Within r2SCAN, Ru4ScTh (F-43m, No. 216) is found to have a spin polarisation of the current, negative for the minority spin of 0.00 %, a lowest plasma frequency of any direction of 3.00 eV, a highest plasma frequency of any direction of 3.00 eV, a resistivity times mean free path of 20.3 10⁻¹⁶ Ω m², a resistivity times mean free path, along the best axis of 20.3 10⁻¹⁶ Ω m² and a resistivity times mean free path, along the worst axis of 20.3 10⁻¹⁶ Ω m².

Ca2InN (Cmcm, No. 63) was studied in r2SCAN, where its spin polarisation of the current, negative for the minority spin equals 0.00 %, its lowest plasma frequency of any direction equals 0.54 eV, its highest plasma frequency of any direction equals 3.89 eV, its resistivity times mean free path equals 33.3 10⁻¹⁶ Ω m², its resistivity times mean free path, along the best axis equals 17.2 10⁻¹⁶ Ω m² and its resistivity times mean free path, along the worst axis equals 492.0 10⁻¹⁶ Ω m².